Calculated properties

At the r²SCAN level, the Ti-Ni-Pd-Zn compound TiNiPdZn [I-4m2] shows a mean atomic volume of 13 Å3/atom.

According to r2SCAN+rVV10 with HSE06 band edges, H at an interstitial site in aluminum antimonide (AlSb) [F-43m] (in the growth that favours it most) has a formation energy (E_F = E_g/2) of 1.65 eV.

At the r²SCAN level, the Sc-Zr-In compound ScZr3In4 [P4/mmm] shows a resistivity–mean free path product along the worst axis of 27.0 ×10⁻¹⁶ Ω m² and a degree of transport spin polarisation of 2 %.

Measurements on NbS (P63/mmc) find a = 3.32, c = 6.46 Å (NiAs type, with excess S, X-ray powder diffraction). At the GGA-PBEsol level, NiAs-type NbS (started as NiAs type) shows an a-axis length of 3.253 Å, a c lattice constant of 6.600 Å, a theoretical density of 6.860 g/cc, a ⟨d_NN⟩ of 2.500 Å and a shortest interatomic distance involving Nb of 2.500 Å.